First-principles data

According to r²SCAN, Mo$_2$Mn$_3$Fe in P6$_3$/mmc, hexagonal has a unit-cell volume (Z = 2) of 154.7 Å³ and a volume per atom of 12.89 Å³.

According to r²SCAN+D3(BJ)-ATM, TiZnGa in P6$_3$/mmc, hexagonal has a unit-cell volume (6 atoms) of 89.27 Å³ and a volume per atom of 14.88 Å³.

At the r²SCAN level, Sc$_{17}$RuMo$_3$O$_{36}$ in P1, triclinic shows a unit-cell volume (Z = 1) of 645.8 Å³.

At the r²SCAN level, BaTc$_4$P$_2$ in Cmmm, orthorhombic shows a unit-cell volume (14 atoms) of 261.7 Å³.

According to r²SCAN+rVV10, K$_3$GdF$_6$ in P2$_1$/c, monoclinic has a unit-cell volume (Z = 2) of 368.6 Å³.

At the SevenNet-0 (machine-learned potential) level, NbMoCo$_4$ in P$\bar{3}$m1, trigonal shows a unit-cell volume of 149.8 Å³, a number of atoms in the cell of 12 and a volume per atom of 12.48 Å³.

According to r²SCAN, CdMnSe$_2$ in P3m1, trigonal has a unit-cell volume (4 atoms) of 107.9 Å³ and a volume per atom of 26.97 Å³.

At the AM05 level, NiCuSb$_2$ in P$\bar{3}$m1, trigonal shows a unit-cell volume of 72.21 Å³ and a number of formula units Z of 1.

At the HSE06 level, Rh$_2$CuAl$_9$ in P$\bar{3}$m1, trigonal shows a unit-cell volume of 174.9 Å³ and a number of atoms in the cell of 12.

According to r²SCAN, Sr$_2$Pd$_2$Si$_3$Ge$_3$ in C2, monoclinic has a unit-cell volume of 391.3 Å³, a number of formula units Z of 2 and a volume per atom of 19.57 Å³.

According to MACE-MPA-0 (machine-learned potential), SrMg$_2$Ag$_2$Sn$_2$ in R$\bar{3}$m, rhombohedral has a unit-cell volume (hexagonal axes, Z = 3) of 520.4 Å³.

According to HSE06, ordered Zr$_3$In$_{0.5}$Al$_{0.5}$ in Pm$\bar{3}$, cubic has a unit-cell volume of 174.4 Å³ and a number of atoms in the cell of 8.

At the r²SCAN level, CuAu$_{14}$Sb in Amm2, orthorhombic shows a unit-cell volume (Z = 2) of 564.2 Å³.

According to r²SCAN, Li7VN4 in P42/nmc has a unit-cell volume of 217.9 Å³ and a number of formula units Z of 2.

At the HSE06 level, ordered Mo$_{0.5}$W$_{0.5}$Pt$_4$ in P4/m, tetragonal shows a unit-cell volume (10 atoms) of 150.3 Å³.

According to SevenNet-l3i5 (machine-learned potential), Ag3CuAl6 in P-3m1 has a unit-cell volume of 163.8 Å³, a number of atoms in the cell of 10 and a volume per atom of 16.38 Å³.

At the r²SCAN+U level, lithium manganese silicate in Cm, monoclinic shows a unit-cell volume of 339.5 Å³, a number of formula units Z of 4 and a volume per atom of 10.61 Å³.

At the r²SCAN+D3(BJ)-ATM level, C$_{18}$H$_8$N$_4$O$_2$ in C2/m, monoclinic shows a unit-cell volume (64 atoms) of 619.0 Å³.

According to PET-OMAD-S (machine-learned potential), dhcp Al in P63/mmc has a unit-cell volume of 64.96 Å³ and a number of atoms in the cell of 4.

According to PET-OMat-S (machine-learned potential), CsAlTe$_2$ in C2/c, monoclinic has a unit-cell volume of 699.5 Å³, a number of formula units Z of 4 and a volume per atom of 43.72 Å³.

At the HSE06 level, Mn$_4$SnC$_2$As in P$\bar{6}$m2, hexagonal (remark: not the ground state; doubtful) shows a unit-cell volume of 117.3 Å³ and a number of atoms in the cell of 8.

According to r²SCAN, bismuth oxide in P2$_1$3, cubic has a unit-cell volume (Z = 16) of 1526 Å³.

According to PBEsol, vanadium-gallium in Cmmm, orthorhombic has a unit-cell volume of 107.4 Å³, a number of formula units Z of 2 and a volume per atom of 13.42 Å³.

At the MACE-MPA-0 (machine-learned potential) level, KLiO in Cmce, orthorhombic shows a unit-cell volume of 372.0 Å³ and a number of formula units Z of 8.